Computed values

crystal & space group & case & functional & remark & result & experimental value \\
\hline
Li2Ni3O6 & P-1, triclinic & - & r²SCAN+U & - & number of electrons in occupied 3d states per Ni atom 8.0; mean energy of the filled nickel 3d states measured from the valence band edge -3.95 eV; number of electrons in occupied 2p states per O atom 5.0; mean energy of the filled oxygen 2p states measured from the valence band edge -3.61 eV & - \\
lanthanum tritelluride & Cmcm, orthorhombic & - & HSE06+SOC & - & σcc/τ at zero doping and T = 300 K 1100 ×10¹⁸ per Ω m s; σcc/τ at zero doping and T = 600 K 1100 ×10¹⁸ per Ω m s; σcc/τ at zero doping and T = 900 K 1100 ×10¹⁸ per Ω m s & - \\
Ba2TaAs3 & Cmcm & (100) surface, 12.8 Å film & hybrid DFT (HSE06) & - & workfunction 2.02 eV & - \\
ReAl12 & Im-3 & - & DFT (r2SCAN) & - & plasma frequency ωp 3.97 eV; RMS Fermi velocity 6.97 ×10⁵ m/s; resistivity–mean free path product (ρλ) 23.8 ×10⁻¹⁶ Ω m² & - \\
BaSrLa2Al4O12 & I4/mmm, tetragonal & - & DFT (PBEsol) & - & electronic density of states near the Fermi level (within about 0.4 eV) 0.601 states/eV per atom; mixing enthalpy with respect to P4/mmm BaLaAl2O6 and P4/mmm SrLaAl2O6 2.566 meV per atom & - \\
NaMnSb & P4/nmm, tetragonal & - & hybrid DFT (HSE06) & - & maximum site-projected spin moment 4.597 μ_B & ordered moment 4.08 μB (PbFCl type, for Mn, extrapolated to 0 K) \\
MoP(10-10) on top of Pd2B(010) & - & - & r²SCAN+rVV10 & - & work of separation 2.55 J/m²; shortest interatomic distance across the interface 1.96 Å; work function of MoP minus that of Pd2B 0.81 eV & - \\
diamond cubic silicon & Fd-3m, cubic & As–Zn complex (As_Si–Zn_Si) & hybrid DFT (HSE06) & another spin is within 0.1 eV & μ_spin(q = +1) 2 μ_B & - \\
WGe & P213, cubic & - & DFT (PBEsol) & - & wavenumber of the lowest-lying optical phonon at the Brillouin zone centre (negative if imaginary) 89.42 1/cm & - \\
HoTe(100) on top of hexagonal CdS(10-10) & - & - & r²SCAN+rVV10 & - & shortest interatomic distance across the interface 2.64 Å; dipole potential step across the interface -1.49 eV & - \\
Zr6FeGe2 & P-62m, hexagonal & - & DFT (r2SCAN) & - & computed band gap 0.00 eV & - \\
Pu2Zr2O7 & Fd-3m, cubic & - & DFT (r2SCAN) & - & magnetization M 0.91 μ_B/atom & - \\
lanthanum tetraphosphate & C2221, orthorhombic & - & hybrid DFT (HSE06) & - & computed band gap 7.39 eV & - \\
Ti3MoSn2 & Cmmm & - & DFT (r2SCAN) & - & ΔHf -0.31 eV/atom & - \\
Sr4PbSe5 & I4/m, tetragonal & - & r²SCAN+rVV10 & - & effective mass of electrons 0.26 m0 & - \\
AgH2Cl4 & P-1 & - & r²SCAN+rVV10 & - & θCW 19 K & - \\